wurtz-kesterite Ag$_2$ZnSiS$_4$ by r2SCAN+D3(BJ) → computed widest gap near the Fermi level 2.246 eV, computed gap between filled and empty levels 2.246 eV; vs expt.: optical gap 3.28 eV